Simulation summary

tetragonal K2PaBr2Cl4 in #139
functional: r2SCAN+rVV10
calculated band gap: 1.26 eV

rhombohedral aluminium trichloride in #148, P = 3 GPa
functional: r2SCANh
calculated band gap: 6.70 eV

monoclinic KLaI4 in #10
functional: r2SCAN+rVV10
calculated band gap: 2.90 eV

rhombohedral Nb2Mn3Si in #166
functional: r2SCAN+rVV10
calculated band gap: 0.00 eV

orthorhombic ZrMo2B4 (010) in #71, slab thickness = 8.2 Å
functional: HSE
calculated band gap: 0.00 eV

monoclinic BaSrLi2Bi2Te6 in #6
functional: HSE03
calculated band gap: 1.60 eV

rhombohedral Cd2Pb2ZnSe5 in #160
functional: mBEEF
calculated band gap: 0.97 eV

rhombohedral PbAs2Te4 in #166, same cell size and shape as GeAs2Te4
functional: r²SCAN
calculated band gap: 0.31 eV

orthorhombic ordered AlAs0.8Sb0.2 in #44, biaxially strained by +3.6% in the (001) plane, cell otherwise fixed
functional: HSE
calculated band gap: 1.72 eV

monoclinic TlCePdSe3 in #11
functional: HSE
calculated band gap: 0.00 eV

triclinic C9H9ClN2O2 in #2, (001) plane strained biaxially by +1.6%
functional: HSE06+D3(BJ)
calculated band gap: 3.47 eV

rhombohedral KCd(NO2)3 in #146
functional: HSE
calculated band gap: 4.14 eV

trigonal Ga3As2Sb (10-10) in #157, slab thickness = 6.2 Å
functional: HSE
calculated band gap: 1.29 eV

LiCoTiSe3 in P21/m
functional: HSE
calculated band gap: 0.80 eV

trigonal Sr3Mg2Ag2As4 in #164
functional: LDA
remark: doubtful: the result may owe much to the strain of another method's geometry
calculated band gap: 0.00 eV

orthorhombic Mg7CrTa16O48 in #69
functional: GGA-PBEsol
calculated band gap: 0.00 eV